Computed values

NaZn2O(BO3) (P2_1/c) by DFT (r2SCAN) → unit-cell volume (32 atoms) 377.9 Å³, volume per atom 11.81 Å³
In2Sb2B3N3Te6 (P3) by rev-vdW-DF2 → unit-cell volume (16 atoms) 416.8 Å³
beta-ZrSi by DFT (PBE) → unit-cell volume 141.7 Å³, number of formula units Z 4
Mg3CdTe4 (P-4m2) by DFT (LDA) → unit-cell volume (8 atoms) 263.8 Å³, volume per atom 32.98 Å³